First-principles data

Compound, Case, Method, Remark, Result
hydrogen interstitial at the NiGe(101)/Ge(111) interface, sheet concentration of 1.79×10¹⁴ atoms/cm², DFT-r2SCAN, an idealized interface; this method failed its lab check, energy of an interstitial in bulk Ge relative to the main interface site 1.61 eV; relative energy of the interface interstitial (main interface site as zero) 0.00 eV; interstitial energy in the NiGe interior with respect to the main interface site 0.73 eV
S in place of Si at the interface of C49-TiSi2(010) on Si(001), 1.69×10¹⁴ per cm², DFT-r2SCAN, a nearly equal site gives another shift; the contact is strongly strained; an idealized interface; this method failed its lab check, "energy change on moving the impurity from the main interface site to a substitutional site in the silicon interior 3.31 eV; substitutional dopant energy in the sixth silicon atomic layer from the interface, referenced to the primary interface site 3.19 eV; energy at the substitutional site in the third Si atomic layer relative to the main interface site 2.14 eV; energy difference ΔE for Si-site substitution in the first Si atomic layer, measured from the main interface site 1.40 eV; ΔE (Si-substitutional, 1st atomic layer of C49-TiSi2, vs. main interface site) 0.00 eV; ΔE(X_Si, bulk C49-TiSi2), referenced to the main interface site 2.49 eV"
W dopant on the interfacial Ti site of the Ti5Si3(0001)/Si(111) contact, sheet concentration of 1.95×10¹⁴ atoms/cm², DFT-HSE06, the contact is strongly strained; an idealized interface; the same calculation in r2SCAN failed its lab check, energy difference ΔE (Ti site in the 2nd Ti5Si3 atomic plane minus main interfacial site) 0.00 eV; relative energy (Ti site in bulk-like Ti5Si3 vs. main interface site) -0.13 eV
C54-TiSi2(311) contact on Si(111) with Te_Si at the interface, sheet concentration of 1.3×10¹⁴ atoms/cm², DFT-HSE06, the contact is strongly strained; an idealized interface; the same calculation in r2SCAN failed its lab check, "energy change on moving the impurity from the main interface site to a substitutional site in the silicon interior 1.90 eV; energy at the substitutional site in the third Si atomic layer relative to the main interface site 0.62 eV; energy for Si-site substitution in the second atomic layer of Si with respect to the main interfacial site 0.00 eV; relative substitution energy, Si site, C54-TiSi2 bulk, vs. main interface site 0.58 eV"
germanium impurity on the Si site at an abrupt Si(001)/SiO2 interface, sheet concentration of 1.69×10¹⁴ atoms/cm², DFT-HSE06, energies inside the oxide are probably several eV too high; an idealized interface; this method failed its lab check, energy change on moving the impurity from the main interface site to a substitutional site in the silicon interior 0.05 eV; energy for Si-site substitution in the second atomic layer of Si with respect to the main interfacial site 0.00 eV; relative energy (Si site in bulk-like SiO2 vs. main interface site) 3.75 eV
"interfacial O interstitial, NiSi0.5Ge0.5(10-1) on Si0.5Ge0.5(111)", sheet concentration of 1.88×10¹⁴ atoms/cm², DFT-r2SCAN, another sort of site lies lower; an idealized interface; this method failed its lab check, interstitial energy in the Si0.5Ge0.5 interior with respect to the main interface site 0.58 eV; relative energy of the interface interstitial (main interface site as zero) 0.00 eV; interstitial energy in the NiSi0.5Ge0.5 interior with respect to the main interface site 3.32 eV; relative energy (Ni site in bulk-like NiSi0.5Ge0.5 vs. main interface site) 2.21 eV
"Zr-for-Ti substitution at the TiSi2(111)/Si(001) interface, TiSi2 in the C54 phase", sheet concentration of 1.12×10¹⁴ atoms/cm², DFT-r2SCAN, an idealized interface; this method failed its lab check, "energy of an interstitial in bulk Si relative to the main interface site 4.08 eV; substitutional impurity energy on the Ti site in the second atomic layer of C54-TiSi2, relative to the main interface site 0.00 eV; relative energy of the substitutional impurity on the Ti site in the third atomic layer of C54-TiSi2, referenced to the main interface site 0.35 eV; relative substitution energy, Ti site, C54-TiSi2 bulk, vs. main interface site 0.77 eV"
O interstitial at the C54-TiSi2(010)/Si(001) interface, sheet concentration of 1.35×10¹⁴ atoms/cm², DFT-HSE06, the contact is strongly strained; an idealized interface; the same calculation in r2SCAN failed its lab check, energy of an interstitial in bulk Si relative to the main interface site 0.61 eV; relative energy of the interface interstitial (main interface site as zero) -0.04 eV; interstitial impurity energy in bulk C54-TiSi2 relative to the main interface site 1.95 eV
Na as an interstitial at the interface of GaAs on Ge(110), 1.46×10¹⁴ per cm², DFT-HSE06, -, energy of an interstitial in bulk Ge relative to the main interface site 0.12 eV; relative energy of the interface interstitial (main interface site as zero) 0.00 eV; interstitial energy in the GaAs interior with respect to the main interface site 0.15 eV
hydrogen in an interstitial site at the interface of a CoSi2(111) film on Si(111) with type-A orientation, sheet concentration of 1.95×10¹⁴ atoms/cm², DFT-HSE06, the contact is strongly strained; an idealized interface; the same calculation in r2SCAN failed its lab check, energy of an interstitial in bulk Si relative to the main interface site 1.02 eV; relative energy of the interface interstitial (main interface site as zero) 0.00 eV; interstitial energy in the CoSi2 interior with respect to the main interface site -0.02 eV
N_C at the Ti(0001)/4H-SiC(0001) interface, sheet concentration of 3.05×10¹⁴ atoms/cm², DFT-HSE06, an idealized interface; the same calculation in r2SCAN failed its lab check on Si and Ge, "energy difference between the impurity substituting for C in the 4H-SiC bulk region and the impurity at the main interface site (bulk minus interface) 0.95 eV; substitutional site energy on the C site in the fourth atomic layer of 4H-SiC, relative to the main interface site 0.49 eV; relative energy of a dopant substituting for C in the 2nd atomic layer of 4H-SiC (main interface site = 0) 0.00 eV"